DFT results

tetragonal ZnCuAgGeTe4 in I-4, No. 82, at 300 K by r2SCAN+rVV10 => frequency ω at which the normalized cumulative κ_L of 100 nm grains reaches 50% 39 cm⁻¹, frequency ω at which the normalized cumulative κ_L of 100 nm grains reaches 90% 87 cm⁻¹
rhombohedral calcium hafnium oxide (CaHfO3) in R-3, No. 148, at 600 K by r2SCAN => frequency ω at which the normalized cumulative κ_L of 100 nm grains reaches 50% 74 cm⁻¹, frequency ω at which the normalized cumulative κ_L of 100 nm grains reaches 90% 222 cm⁻¹
Zn2AlAsO6 in C2/c, at 300 K by r2SCAN => frequency ω at which the normalized cumulative κ_L of 100 nm grains reaches 50% 79 cm⁻¹, frequency ω at which the normalized cumulative κ_L of 100 nm grains reaches 90% 258 cm⁻¹
monoclinic CrBaSe2F in P21/m, No. 11, at 600 K by r2SCAN => frequency ω at which the normalized cumulative κ_L of 100 nm grains reaches 50% 50 cm⁻¹, frequency ω at which the normalized cumulative κ_L of 100 nm grains reaches 90% 137 cm⁻¹
NaNd(SO4)2 in P-1, at 300 K by r2SCAN => frequency ω at which the normalized cumulative κ_L of 100 nm grains reaches 50% 54 cm⁻¹, frequency ω at which the normalized cumulative κ_L of 100 nm grains reaches 90% 182 cm⁻¹
monoclinic CaSr2TeO6 in P21/c, No. 14, at 600 K by r2SCAN => frequency ω at which the normalized cumulative κ_L of 100 nm grains reaches 50% 62 cm⁻¹, frequency ω at which the normalized cumulative κ_L of 100 nm grains reaches 90% 247 cm⁻¹
half-Heusler CdLiSb, at 300 K by r2SCAN+rVV10 => frequency ω at which the normalized cumulative κ_L of 100 nm grains reaches 50% 45 cm⁻¹, frequency ω at which the normalized cumulative κ_L of 100 nm grains reaches 90% 68 cm⁻¹
Ca6Sn2NH in Fm-3m, at 600 K by r2SCAN => frequency ω at which the normalized cumulative κ_L of 100 nm grains reaches 50% 65 cm⁻¹, frequency ω at which the normalized cumulative κ_L of 100 nm grains reaches 90% 180 cm⁻¹
tetragonal WCu2Te4 in P-42m, No. 111, at 300 K by r2SCAN+rVV10 => frequency ω at which the normalized cumulative κ_L of 100 nm grains reaches 50% 37 cm⁻¹, frequency ω at which the normalized cumulative κ_L of 100 nm grains reaches 90% 90 cm⁻¹
monoclinic Ru3YbBa4O12 in Cm, No. 8, at 600 K by r2SCAN => frequency ω at which the normalized cumulative κ_L of 100 nm grains reaches 50% 55 cm⁻¹, frequency ω at which the normalized cumulative κ_L of 100 nm grains reaches 90% 203 cm⁻¹
tetragonal AlGaZnTe4 in I-4, No. 82, at 300 K by r2SCAN+rVV10 => frequency ω at which the normalized cumulative κ_L of 100 nm grains reaches 50% 43 cm⁻¹, frequency ω at which the normalized cumulative κ_L of 100 nm grains reaches 90% 77 cm⁻¹
CaBi2O6 in P-31m, at 300 K by r2SCAN => frequency ω at which the normalized cumulative κ_L of 100 nm grains reaches 50% 86 cm⁻¹, frequency ω at which the normalized cumulative κ_L of 100 nm grains reaches 90% 215 cm⁻¹
tetragonal aluminum orthotantalate (AlTaO4) in I41/a, No. 88, at 600 K by r2SCAN => frequency ω at which the normalized cumulative κ_L of 100 nm grains reaches 50% 97 cm⁻¹, frequency ω at which the normalized cumulative κ_L of 100 nm grains reaches 90% 495 cm⁻¹
trigonal PdCoTeO6 in P-31c, No. 163, at 600 K by r2SCAN+U => frequency ω at which the normalized cumulative κ_L of 100 nm grains reaches 50% 100 cm⁻¹, frequency ω at which the normalized cumulative κ_L of 100 nm grains reaches 90% 249 cm⁻¹
monoclinic PdBa6S5 in C2/m, No. 12, at 600 K by r2SCAN+rVV10 => frequency ω at which the normalized cumulative κ_L of 100 nm grains reaches 50% 44 cm⁻¹, frequency ω at which the normalized cumulative κ_L of 100 nm grains reaches 90% 95 cm⁻¹
half-Heusler TiIrSb in F-43m, at 300 K by r2SCAN => frequency ω at which the normalized cumulative κ_L of 100 nm grains reaches 50% 85 cm⁻¹, frequency ω at which the normalized cumulative κ_L of 100 nm grains reaches 90% 175 cm⁻¹